Computed values

Calculations on molybdenite (MoS2) (P6_3/mmc, No. 194) (carriers: electrons) with a model fitted to full electron-phonon transport (PBEsol, on bands fitted to HSE06's, with spin-orbit coupling) yield a maximum n-type power factor (direction-averaged, from a model fitted to full matrix elements) of 59 μW/(cm K²).